DFT results

monoclinic BaSn5S6 [P21, monoclinic] (temperature: 300) was studied in Boltzmann equation in PET-MAD, on a structure that the potential relaxed and DFT didn't, where its mean relative phonon linewidth at 300 K (BTE, machine-learning potential) equals 9.96 %.